crystal & symmetry & theory & unit-cell volume (16 atoms) [Å³] \\
\hline
Ca$_3$Si & Pnma & r2SCAN & 508.5 \\